DFT results

| crystal | space group | case | functional | mean lattice thermal conductivity at 300 K by the Boltzmann equation in a learned potential [W/(m K)] | lattice thermal conductivity in its best direction at 300 K by the Boltzmann equation in a learned potential [W/(m K)] | lattice thermal conductivity in its worst direction at 300 K by the Boltzmann equation in a learned potential [W/(m K)] | ratio of the best direction's lattice thermal conductivity to the worst's at 300 K by the Boltzmann equation in a learned potential | mean lattice thermal conductivity with one isotope of each element at 300 K by the Boltzmann equation in a learned potential [W/(m K)] | mean width of the phonons, as a share of their frequency, at 300 K by the Boltzmann equation in a learned potential [%] |
|---|---|---|---|---|---|---|---|---|---|
| PdB2S4 | I4/m | temperature: 300 | Boltzmann equation in PET-MAD, on a structure that the potential relaxed and DFT didn't | 39.22 | 49.62 | 34.01 | 1.46 | 42.16 | 0.4 |